Calculated properties

orthorhombic KGd2CuS4 [Cmcm, No. 63] / r2SCAN and PBEsol / maximum polar LO phonon wavenumber 328 cm-1
W2O3(PO4)2 [Pnma] / DFT (r2SCAN) / maximum polar LO phonon wavenumber 1253 cm-1
cubic K2NiF6 (potassium hexafluoronickelate) [Fm-3m, No. 225] / r2SCAN+U / maximum polar LO phonon wavenumber 688 cm-1
rhombohedral Mg2ScCr3Se8 [R-3m, No. 166] / r2SCAN and PBEsol+U / maximum polar LO phonon wavenumber 310 cm-1
anti-PbCl2-type rubidium sulphide / r2SCAN and r2SCAN+rVV10 / maximum polar LO phonon wavenumber 229 cm-1
trigonal LiInMo3O8 [P3m1, No. 156] / r2SCAN+U / maximum polar LO phonon wavenumber 843 cm-1
SnSe2 [Fd-3m] / r2SCAN and r2SCAN+rVV10 / maximum polar LO phonon wavenumber 245 cm-1
orthorhombic Sr3CaO4 [Cmmm, No. 65] / DFT (r2SCAN) / maximum polar LO phonon wavenumber 496 cm-1
TaMnCoAl [F-43m] / DFT (r2SCAN) / maximum polar LO phonon wavenumber 382 cm-1
triclinic Ti2V2O7 [P1, No. 1] / r2SCAN+U and HSE06 / maximum polar LO phonon wavenumber 864 cm-1
trigonal Cs2PuCl6 (dicesium plutonium hexachloride) [P-3m1, No. 164] / r2SCAN+rVV10 and HSE06 / maximum polar LO phonon wavenumber 294 cm-1
tetragonal BaGa4Sb2O12 [I4/m, No. 87] / DFT (r2SCAN) / maximum polar LO phonon wavenumber 786 cm-1
monoclinic Ga2S3 (gallium sesquisulfide) [Cm, No. 8] / r2SCAN and r2SCAN+rVV10 / maximum polar LO phonon wavenumber 438 cm-1; vs lab value: Ga2S3 (γ, F-43m): zone-centre LO phonon 10.8 THz (298 K, infrared reflectivity)